First-principles data

AgCaLaPt (space group Amm2, orthorhombic) / r2SCAN (remark: metallic, and in good metals electrons carry most of the heat) / bulk over shear modulus: 2.77 / longitudinal sound speed: 3.41 km/s / transverse sound speed: 1.68 km/s / mean sound speed: 1.89 km/s / Debye temperature: 191 K / minimum lattice thermal conductivity: 0.43 W/(m K)
Mg2Ni2O6Rh (space group C2/m, monoclinic) / r2SCAN+U / bulk over shear modulus: 1.71 / longitudinal sound speed: 7.03 km/s / transverse sound speed: 4.03 km/s / mean sound speed: 4.48 km/s / Debye temperature: 619 K / minimum lattice thermal conductivity: 1.8 W/(m K)
Br3La3Si (space group I4_132, cubic) / r2SCAN+rVV10 (remark: metallic, and in good metals electrons carry most of the heat) / bulk over shear modulus: 1.82 / longitudinal sound speed: 3.48 km/s / transverse sound speed: 1.96 km/s / mean sound speed: 2.18 km/s / Debye temperature: 204 K / minimum lattice thermal conductivity: 0.41 W/(m K)
Mn5TiV4 (space group P4/mmm, tetragonal) / r2SCAN (remark: metallic, and in good metals electrons carry most of the heat) / bulk over shear modulus: 0.83 / longitudinal sound speed: 5.26 km/s / transverse sound speed: 3.58 km/s / mean sound speed: 3.90 km/s / Debye temperature: 492 K / minimum lattice thermal conductivity: 1.2 W/(m K)
Co6Ni5Pt (space group Immm) / r2SCAN (remark: metallic, and in good metals electrons carry most of the heat) / bulk over shear modulus: 2.65 / longitudinal sound speed: 5.66 km/s / transverse sound speed: 2.84 km/s / mean sound speed: 3.18 km/s / Debye temperature: 424 K / minimum lattice thermal conductivity: 1.3 W/(m K)
Ge3La2PRu4 (space group P4mm, tetragonal) / r2SCAN (remark: metallic, and in good metals electrons carry most of the heat) / bulk over shear modulus: 1.68 / longitudinal sound speed: 5.15 km/s / transverse sound speed: 2.97 km/s / mean sound speed: 3.29 km/s / Debye temperature: 372 K / minimum lattice thermal conductivity: 0.89 W/(m K)
La2Nb2O5S2 (space group I4/mmm) / r2SCAN (remark: metallic, and in good metals electrons carry most of the heat) / bulk over shear modulus: 2.39 / longitudinal sound speed: 6.18 km/s / transverse sound speed: 3.20 km/s / mean sound speed: 3.59 km/s / Debye temperature: 414 K / minimum lattice thermal conductivity: 1.1 W/(m K)
C12H13N3O (space group P-1, triclinic) / r2SCAN+rVV10 / bulk over shear modulus: 2.24 / longitudinal sound speed: 3.79 km/s / transverse sound speed: 2.00 km/s / mean sound speed: 2.24 km/s / Debye temperature: 322 K / minimum lattice thermal conductivity: 1.0 W/(m K)
Au3Sn2Sr (space group C2/m, monoclinic) / r2SCAN (remark: metallic, and in good metals electrons carry most of the heat) / bulk over shear modulus: 4.47 / longitudinal sound speed: 2.90 km/s / transverse sound speed: 1.20 km/s / mean sound speed: 1.36 km/s / Debye temperature: 142 K / minimum lattice thermal conductivity: 0.36 W/(m K)
Ta2Rh2InSb (space group I-42d) / r2SCAN / bulk over shear modulus: 2.44 / longitudinal sound speed: 4.89 km/s / transverse sound speed: 2.52 km/s / mean sound speed: 2.82 km/s / Debye temperature: 312 K / minimum lattice thermal conductivity: 0.76 W/(m K)
BiLiSr (space group Pnma, orthorhombic) / r2SCAN+rVV10 / bulk over shear modulus: 1.26 / longitudinal sound speed: 3.42 km/s / transverse sound speed: 2.12 km/s / mean sound speed: 2.34 km/s / Debye temperature: 228 K / minimum lattice thermal conductivity: 0.46 W/(m K)
PtRhSc2 (space group P4/mmm, tetragonal) / r2SCAN (remark: metallic, and in good metals electrons carry most of the heat) / bulk over shear modulus: 3.53 / longitudinal sound speed: 4.70 km/s / transverse sound speed: 2.13 km/s / mean sound speed: 2.40 km/s / Debye temperature: 278 K / minimum lattice thermal conductivity: 0.75 W/(m K)
SrNbF7 (space group P21/m) / r2SCAN / bulk over shear modulus: 1.91 / longitudinal sound speed: 4.74 km/s / transverse sound speed: 2.63 km/s / mean sound speed: 2.93 km/s / Debye temperature: 370 K / minimum lattice thermal conductivity: 1.0 W/(m K)
F5W (space group C2/c, monoclinic) / r2SCAN+U+rVV10 / bulk over shear modulus: 1.52 / longitudinal sound speed: 2.88 km/s / transverse sound speed: 1.70 km/s / mean sound speed: 1.89 km/s / Debye temperature: 238 K / minimum lattice thermal conductivity: 0.63 W/(m K)
CuF4Pd (space group P2_1/c, monoclinic) / r2SCAN / bulk over shear modulus: 2.82 / longitudinal sound speed: 3.50 km/s / transverse sound speed: 1.72 km/s / mean sound speed: 1.93 km/s / Debye temperature: 244 K / minimum lattice thermal conductivity: 0.70 W/(m K)
ScY5 (space group Cm, monoclinic) / r2SCAN (remark: metallic, and in good metals electrons carry most of the heat) / bulk over shear modulus: 1.49 / longitudinal sound speed: 4.38 km/s / transverse sound speed: 2.61 km/s / mean sound speed: 2.89 km/s / Debye temperature: 270 K / minimum lattice thermal conductivity: 0.53 W/(m K)
Ga2O16P5Rb (space group Pc, monoclinic) / r2SCAN / bulk over shear modulus: 1.46 / longitudinal sound speed: 5.69 km/s / transverse sound speed: 3.40 km/s / mean sound speed: 3.76 km/s / Debye temperature: 471 K / minimum lattice thermal conductivity: 1.2 W/(m K)
Ag2AlCaS4 (space group I-42m, tetragonal) / r2SCAN (remark: metallic, and in good metals electrons carry most of the heat) / bulk over shear modulus: 3.20 / longitudinal sound speed: 4.53 km/s / transverse sound speed: 2.13 km/s / mean sound speed: 2.39 km/s / Debye temperature: 259 K / minimum lattice thermal conductivity: 0.65 W/(m K)
Fe2Ga3Mn4 (space group P-3m1, trigonal) / r2SCAN (remark: metallic, and in good metals electrons carry most of the heat) / bulk over shear modulus: 2.15 / longitudinal sound speed: 4.64 km/s / transverse sound speed: 2.48 km/s / mean sound speed: 2.77 km/s / Debye temperature: 346 K / minimum lattice thermal conductivity: 0.94 W/(m K)
Ga2Sc5Te (space group I4/mcm, tetragonal) / r2SCAN (remark: metallic, and in good metals electrons carry most of the heat) / bulk over shear modulus: 1.77 / longitudinal sound speed: 5.28 km/s / transverse sound speed: 3.00 km/s / mean sound speed: 3.34 km/s / Debye temperature: 357 K / minimum lattice thermal conductivity: 0.81 W/(m K)
As8Ga9N (space group P31m, trigonal) / r2SCAN / bulk over shear modulus: 1.56 / longitudinal sound speed: 5.18 km/s / transverse sound speed: 3.04 km/s / mean sound speed: 3.37 km/s / Debye temperature: 363 K / minimum lattice thermal conductivity: 0.82 W/(m K)
Cr5Ti4V3 (space group Amm2, orthorhombic) / r2SCAN (remark: metallic, and in good metals electrons carry most of the heat) / bulk over shear modulus: 3.36 / longitudinal sound speed: 5.50 km/s / transverse sound speed: 2.54 km/s / mean sound speed: 2.86 km/s / Debye temperature: 355 K / minimum lattice thermal conductivity: 1.0 W/(m K)
AlO3Sn (space group P-31m, trigonal) / r2SCAN / bulk over shear modulus: 2.34 / longitudinal sound speed: 6.27 km/s / transverse sound speed: 3.27 km/s / mean sound speed: 3.66 km/s / Debye temperature: 454 K / minimum lattice thermal conductivity: 1.2 W/(m K)
AsBaFRh (space group P4/nmm, tetragonal) / r2SCAN (remark: metallic, and in good metals electrons carry most of the heat) / bulk over shear modulus: 2.11 / longitudinal sound speed: 4.19 km/s / transverse sound speed: 2.26 km/s / mean sound speed: 2.52 km/s / Debye temperature: 273 K / minimum lattice thermal conductivity: 0.64 W/(m K)